Calculated properties

Task: estimate the LDA result for AlIn2Ga3As6 (P31m, No. 157).
Answer: unit cell volume 290.7 Å³, number of formula units Z 1 and volume per atom 24.22 Å³

Q: What does PBE give for Dy2MgSn2 (P4/mbm, No. 127)?
A: The unit cell volume is 264.9 Å³ and the number of formula units Z is 2.

Task: estimate the SevenNet-0 (machine-learned potential) result for CsBrF (I4/mmm, No. 139).
Answer: unit cell volume 389.9 Å³ and number of atoms in the cell 12

Task: estimate the r2SCANh result for K2GaF5 (P4/mmm).
Answer: unit cell volume (Z = 1) 134.1 Å³ and volume per atom 16.76 Å³

Q: What does PET-OMat-S (machine-learned potential) give for SnNi2SeS2 (C2/m)?
A: The unit cell volume (24 atoms) is 434.2 Å³.

Q: What does PBEsol give for Cd2GeSiAsP3 (P1)?
A: The unit cell volume is 177.3 Å³, the number of formula units Z is 1 and the volume per atom is 22.16 Å³.

Q: What does GAM give for Cd5HgSe4Te2 (P3m1, No. 156)?
A: The unit cell volume is 408.8 Å³ and the number of atoms in the cell is 12.

Q: What does r2SCAN+rVV10 give for Na2MgH4 (Cmce, No. 64)?
A: The unit cell volume (28 atoms) is 336.3 Å³.